Task: estimate the r²SCAN+rVV10 result for Ba₂OSe (P4/nmm).
Answer: high-frequency edge of the phonon DOS 457 cm-1 and highest Γ-point LO phonon wavenumber 457 cm-1

Q: What does r²SCAN+rVV10 give for Ga4SnSb2Te (I-42m)?
A: The high-frequency edge of the phonon DOS is 244 cm-1, the highest Γ-point LO phonon wavenumber is 244 cm-1, the DOS-weighted average phonon frequency ω_av is 141 cm-1, the θ_D (from mean phonon frequency) is 270 K, the largest frequency gap in the phonon band structure is 15 cm-1 and the zero-point energy is 26.2 meV atom⁻¹.

Task: estimate the r2SCAN result for Tl₂AlF₅ (Cmcm) (remark: has imaginary modes).
Answer: high-frequency edge of the phonon DOS 653 cm-1 and highest Γ-point LO phonon wavenumber 653 cm-1

Q: What does r2SCAN give for ZnInF6 (R-3) (remark: may be too low, without LO-TO splitting)?
A: The high-frequency edge of the phonon DOS is 563 cm-1.

Task: estimate the r²SCAN+U result for SrNi₂V₂O₈ (R3̄).
Answer: high-frequency edge of the phonon DOS 982 cm-1, highest Γ-point LO phonon wavenumber 973 cm-1, DOS-weighted average phonon frequency ω_av 375 cm-1, θ_D (from mean phonon frequency) 719 K, largest frequency gap in the phonon band structure 264 cm-1 and zero-point energy 69.7 meV atom⁻¹

Task: estimate the r2SCAN result for Sc₂HfS₅ (Cmcm).
Answer: high-frequency edge of the phonon DOS 447 cm-1, highest Γ-point LO phonon wavenumber 447 cm-1, DOS-weighted average phonon frequency ω_av 212 cm-1, θ_D (from mean phonon frequency) 407 K, largest frequency gap in the phonon band structure 0 cm-1 and zero-point energy 39.5 meV atom⁻¹

Task: estimate the r2SCAN result for ZrTi2Ga4 (I4/mmm).
Answer: high-frequency edge of the phonon DOS 329 cm-1, DOS-weighted average phonon frequency ω_av 180 cm-1, θ_D (from mean phonon frequency) 346 K, largest frequency gap in the phonon band structure 0 cm-1, zero-point energy 33.5 meV atom⁻¹ and c_v at 298 K 0.349 kJ/(kg K)

Task: estimate the r2SCAN result for La₇GdO₁₂ (I2₁2₁2₁).
Answer: high-frequency edge of the phonon DOS 541 cm-1, highest Γ-point LO phonon wavenumber 536 cm-1, DOS-weighted average phonon frequency ω_av 257 cm-1, θ_D (from mean phonon frequency) 493 K, largest frequency gap in the phonon band structure 70 cm-1 and zero-point energy 47.8 meV atom⁻¹

Task: estimate the r²SCAN+rVV10 result for AlCrS₃ (Cmc2₁).
Answer: high-frequency edge of the phonon DOS 542 cm-1, highest Γ-point LO phonon wavenumber 542 cm-1, DOS-weighted average phonon frequency ω_av 275 cm-1, θ_D (from mean phonon frequency) 528 K, largest frequency gap in the phonon band structure 36 cm-1 and zero-point energy 51.2 meV atom⁻¹

Q: What does r2SCAN give for ErZnAsO (P4/nmm)?
A: The high-frequency edge of the phonon DOS is 596 cm-1, the highest Γ-point LO phonon wavenumber is 556 cm-1, the DOS-weighted average phonon frequency ω_av is 213 cm-1, the θ_D (from mean phonon frequency) is 409 K, the largest frequency gap in the phonon band structure is 87 cm-1 and the zero-point energy is 39.6 meV atom⁻¹.

Q: What does r2SCAN give for AgCu₂SbSe₄ (I4̄2m) (remark: may be too low, without LO-TO splitting)?
A: The high-frequency edge of the phonon DOS is 221 cm-1.

Q: What does r²SCAN+U give for Ba₂CrMoO₆ (I4/mmm)?
A: The high-frequency edge of the phonon DOS is 762 cm-1, the DOS-weighted average phonon frequency ω_av is 320 cm-1, the θ_D (from mean phonon frequency) is 614 K, the largest frequency gap in the phonon band structure is 74 cm-1, the zero-point energy is 59.5 meV atom⁻¹ and the c_v at 298 K is 0.387 kJ/(kg K).